Calculated properties

| compound | symmetry | method | calculated direct gap E_g^dir [eV] |
|---|---|---|---|
| MoMnCsCl6 | P312, #149 | HSE | 4.08 |